compound  symmetry  case  method  remark  result  lab value
YBiO₄  P2₁/c, no. 14  electron carriers  r2SCAN with spin–orbit coupling  -  Seebeck coefficient at 300 K (doping 1e+18 per cm³) -389 μV/K; Seebeck coefficient at 300 K (doping 1e+19 per cm³) -201 μV/K; Seebeck coefficient at 300 K (doping 1e+20 per cm³) -65 μV/K; Seebeck coefficient at 300 K (doping 1e+21 per cm³) -24 μV/K  -
thorium dioxide (111)/hexagonal silicon nitride (0001) interface  -  -  r2SCAN+rVV10 with HSE06 band edges  -  valence offset (film less substrate) -2.48 eV; conduction offset (film less substrate) -2.24 eV  -
KFeAlH₆  P312, no. 149  -  r²SCAN  -  bulk modulus 48 GPa  -
RbCeIn₂I₆  R3, no. 146  -  r2SCAN+U  -  volume 49.9 Å³/atom  -
NaBe₂AlO₄  R-3m, no. 166  -  r²SCAN  -  volume 8.2 Å³/atom  -
Hf₂NbC₂  C2/c, no. 15  -  r²SCAN  -  shear modulus 132 GPa; Young's modulus 323 GPa; Poisson ratio 0.23; density 10.9 g/cm³; hydrostatic bulk modulus 194 GPa; universal anisotropy index 0.28  -
CsCeS3  C2/m  -  r2SCAN with spin–orbit coupling  -  valence spin splitting 0.00 meV; valence spin splitting coefficient α 0.00 eV Å; conduction spin splitting 0.00 meV; conduction spin splitting coefficient α 0.00 eV Å  -
Tl₂RuCl₄F₂  C2/m, no. 12  -  r2SCAN+rVV10  -  energy above hull 7 meV/atom; cohesive energy 3.45 eV/atom; density 5.70 g/cm³; formation energy with spin-orbit coupling -1.358 eV/atom  -
K₄HgP₂  R-3m, no. 166  -  LDA  doubtful: it includes the strain energy of another functional's geometry  energy of formation -0.40 eV/atom  -
RbInGeCl₆  P-1, no. 2  -  r²SCAN  -  density 2.87 g/cm³; energy above competing phases 17 meV/atom; cohesive energy 3.09 eV/atom  -
Rh₅Pb  R32, no. 155  -  GGA-PBEsol  -  density 13.43 g/cm³; mean distance to the nearest neighbour 2.704 Å; lattice constant a 4.801 Å; lattice constant c 13.42 Å; mean distance from the Rh site to its 12 nearest neighbours 2.760 Å  -
Sr₂MgS₃  P-3m1, no. 164  -  AM05  -  computed band gap 2.44 eV  -
ZrSnSi2O7  C2  -  r²SCAN  signs depend on the cell's orientation  second-harmonic coefficient (d22) 6.56 pm/V; second-harmonic coefficient (d14) -1.65 pm/V; second-harmonic coefficient (d16) -1.44 pm/V; second-harmonic coefficient (d23) 1.43 pm/V  -
Ag₃RhF₇  Cm, no. 8  -  r²SCAN  -  volume 13.9 Å³/atom  -
CdZn₂STeSe  I2₁2₁2₁, no. 24  -  HSE  -  energy of mixing from CdZn2STe2 and CdZn2SSe2 in the C222 structure 10.66 meV/atom  -
V4O3F9  P1  -  r2SCAN+U  -  distance to the next valence band of its spin 0.03 eV  -
C11H12OS2  P-1  -  r2SCAN+rVV10  -  mean electron mass 6.10 m_e  -
BiSbTe₃  P2/m, no. 10  -  r2SCAN with spin–orbit coupling  The undoped crystal's own electrons and holes change the coefficient by 10 μV/K or more up to 10¹⁹ per cm³ at 300 K, up to 10²⁰ at 600 K and up to 10²⁰ at 900 K, and the second set's often at heavier doping and lower temperature too. Those values hang on the gap, and on giving electrons and holes the same relaxation time. r2SCAN usually makes a gap too narrow. HSE06 gives these bands a gap of 0.12 eV  undoped carriers of each sign (300 K) 1.5e+18 per cm³; undoped carriers of each sign (600 K) 1.4e+19 per cm³; undoped carriers of each sign (900 K) 4e+19 per cm³  -
apatite-type barium bromophosphate  -  -  r²SCAN  -  nearest neighbours (P–O) 1.54 Å; nearest neighbours (Ba–O) 2.58 Å; nearest neighbours (Ba–Br) 3.32 Å  -
Y₃Ga₃Al  C2/m, no. 12  -  r²SCAN  -  electrons per atom (filled shells, Y 4d) 2.0; band centre from the Fermi level (filled shells, Y 4d) -1.76 eV; electrons per atom (filled shells, Ga 4s) 1.1; band centre from the Fermi level (filled shells, Ga 4s) -6.50 eV; electrons per atom (filled shells, Ga 4p) 2.4; band centre from the Fermi level (filled shells, Ga 4p) -2.24 eV  -
RhAgCu₅Al  Pmm2, no. 25  -  GGA-PBEsol  -  computed band gap 0.00 eV  -
chalcopyrite AGS  -  [001] axis strained uniaxially by +1.5%  HSE  -  lowest optical phonon at the zone centre (negative if imaginary) 41.37 cm⁻¹  -
aluminum arsenide (110) with an InGaN₂(100) [wurtzite (11-20)] overlayer, coincidence cell 2  -  -  r2SCAN+rVV10  -  work of separation 1.46 J/m²; shortest distance across 1.80 Å; interface dipole -0.548 eV  -
FeCr2O4  I41/amd  -  r2SCAN+U  -  net moment 0.29 μB/atom  FeCr2O4 (phase not stated): saturation moment per atom = 0.12 μB (4.2 K, measured at 10 kOe)